Calculated properties

compound; space group; theory; result
Ti2Mn3Ge; P6_3/mmc; r2SCAN; average volume per atom 14.2 A^3/atom
Y2Cd; I4/mmm; r2SCAN+rVV10; "site magnetic moment (max.) 0.31 Bohr magnetons; Js 0.00 T; spin polarization ratio at the Fermi energy (absolute value) 0.00 %; lowest energy among non-FM spin configurations, referenced to FM -9 meV per magnetic atom"
Cs2MgCdP2; P-4m2; r2SCAN+rVV10; electron effective mass m* 0.36 m0
TiPd4Zn3; Pmma; r2SCAN; "real permittivity ε′ at 633 nm 2.7; optical dielectric constant (imaginary part, 633 nm) 24"